NaLi<sub>2</sub>As (#225) by r2SCAN meta-GGA → net magnetization 0.00 Bohr magnetons per atom
anti-bixbyite triberyllium dinitride by r2SCAN meta-GGA → net magnetization 0.00 Bohr magnetons per atom